Calculated properties

Mg4Au2Zn (space group R-3m) by r²SCAN => nearest-neighbour bond length d(Mg–Au) 2.74 Å, nearest-neighbour bond length d(Mg–Zn) 2.83 Å